Simulation summary

r2SCAN+rVV10 run on LiSn (P2/m) finished: cell volume V = 121.6 Å³, number of formula units Z = 3